| formula | symmetry | functional | valence-band spin splitting [meV] | spin-splitting coefficient αVB [eV Å] | energy separation of the spin-split conduction bands [meV] | conduction-band spin-splitting coefficient α [eV Å] |
|---|---|---|---|---|---|---|
| Ca5Al2Ge2N8 | No. 60 | r2SCAN + SOC | 0.00 | 0.00 | 0.00 | 0.00 |